Calculated properties

amorphous As43Ge27Te30 was studied in r2SCAN+rVV10 (remark: a learned potential made the glass), where its mean Born charge of As equals -0.13 e, its mean Born charge of Ge equals 1.70 e and its mean Born charge of Te equals -1.33 e.